Simulation summary

r2SCAN run on Sr4Al5Ge6 in Cmc21, No. 36 finished: energy above hull = 79 meV/atom, cohesive energy = 3.68 eV/atom, states at Fermi level = 0.26 per eV per atom, unenhanced Sommerfeld coefficient = 9.0 mJ/(mol K²), density = 4.28 g/cm³
r2SCAN run on La2Co5Zn12 in R-3m, No. 166 finished: energy above hull = 72 meV/atom, cohesive energy = 2.76 eV/atom, states at Fermi level = 0.44 per eV per atom, unenhanced Sommerfeld coefficient = 19.6 mJ/(mol K²), density = 7.75 g/cm³
r2SCAN run on Ta3C2 in P-3m1, No. 164 finished: energy above hull = 24 meV/atom, cohesive energy = 8.51 eV/atom, states at Fermi level = 0.27 per eV per atom, unenhanced Sommerfeld coefficient = 3.15 mJ/(mol K²), density = 14.75 g/cm³, formation energy with spin-orbit coupling = -0.691 eV/atom
r2SCAN run on As3P in Cmcm, No. 63 finished: cohesive energy = 2.92 eV/atom, states at Fermi level = 0.07 per eV per atom, unenhanced Sommerfeld coefficient = 0.64 mJ/(mol K²), density = 5.08 g/cm³
r2SCAN run on TbCuAs2 in P4/nmm, No. 129 finished: energy above hull = 0.0 meV/atom, states at Fermi level = 0.21 per eV per atom, unenhanced Sommerfeld coefficient = 1.96 mJ/(mol K²), density = 8.25 g/cm³
PBEsol+DMFT run on Ti3Ge in Pm-3n, No. 223 finished: electronic heat capacity coefficient γ = 17.972 mJ/(mol K²)
r2SCAN run on Sr2PtH6 in Cmce, No. 64 finished: isochoric heat capacity (50 K) = 41.4 J/(mol K), isochoric heat capacity (100 K) = 64.8 J/(mol K), isochoric heat capacity (200 K) = 89.1 J/(mol K), isochoric heat capacity (298 K) = 115.2 J/(mol K), isochoric heat capacity (600 K) = 170.1 J/(mol K), isochoric heat capacity (1000 K) = 198.9 J/(mol K)
PBEsol+DMFT run on Ta2NbGe2 in P4/mbm, No. 127, (100) facet, 10.2 Å thin film finished: electronic heat capacity coefficient γ = 6.550 mJ/(mol K²)
r2SCAN run on HfNbMo4 in Cmmm, No. 65 finished: energy above hull = 30 meV/atom, cohesive energy = 6.00 eV/atom, states at Fermi level = 0.48 per eV per atom, unenhanced Sommerfeld coefficient = 6.72 mJ/(mol K²), density = 10.81 g/cm³, formation energy with spin-orbit coupling = -0.113 eV/atom
r2SCAN run on Sr2Zn4In3Ga in P-4m2, No. 115 finished: energy above hull = 67 meV/atom, cohesive energy = 2.31 eV/atom, states at Fermi level = 0.38 per eV per atom, unenhanced Sommerfeld coefficient = 9.0 mJ/(mol K²), density = 6.13 g/cm³
r2SCAN run on Gd2Ag in I4/mmm finished: energy above hull = 0.0 meV/atom, cohesive energy = 3.84 eV/atom, states at Fermi level = 0.69 per eV per atom, unenhanced Sommerfeld coefficient = 4.86 mJ/(mol K²), density = 8.56 g/cm³
r2SCAN+rVV10 run on Y3GeTe2 in C2/c, No. 15 finished: energy above hull = 15 meV/atom, cohesive energy = 5.20 eV/atom, states at Fermi level = 0.31 per eV per atom, unenhanced Sommerfeld coefficient = 4.38 mJ/(mol K²), density = 5.91 g/cm³, formation energy with spin-orbit coupling = -1.506 eV/atom